{"formula": "V2GaB", "sg": "Cmcm, no. 63", "xc": "r²SCAN", "remark": "the magnetic order is undecided", "maximum local magnetic moment [μB]": 0.81, "volume magnetization μ0M [T]": 0.00, "Fermi-level spin polarization magnitude [%]": 0.0, "E(lowest non-FM order) − E(FM) [meV per magnetic atom]": -2}
{"formula": "NdAlO3 perovskite", "sg": "R-3c, no. 167", "xc": "HSE", "remark": "4f levels left out", "theoretical Eg [eV]": 5.73}